r2SCAN+rVV10 predicts that BaIn2P2 (space group P2_1/m, No. 11) has a second-order elastic constant C11 of 80.6 GPa, a second-order elastic constant C12 of 40.4 GPa, a second-order elastic constant C13 of 27.4 GPa, a second-order elastic constant C22 of 105 GPa, a second-order elastic constant C23 of 15.1 GPa and a second-order elastic constant C33 of 88.8 GPa.
r2SCAN predicts that YMg14Al (space group Amm2, No. 38) has a second-order elastic constant C44 of 7.8 GPa, a second-order elastic constant C55 of 20.0 GPa and a second-order elastic constant C66 of 18.3 GPa.
r2SCAN predicts that Ag6SeSF2 (space group P1, No. 1) has a second-order elastic constant C45 of 1.3 GPa, a second-order elastic constant C46 of -0.6 GPa and a second-order elastic constant C56 of -2.6 GPa.
r2SCAN predicts that Mg2Pd4Cu3 (space group C2/m, No. 12) has a second-order elastic constant C11 of 198 GPa, a second-order elastic constant C12 of 114 GPa, a second-order elastic constant C13 of 91.7 GPa, a second-order elastic constant C22 of 181 GPa, a second-order elastic constant C23 of 114 GPa and a second-order elastic constant C33 of 201 GPa.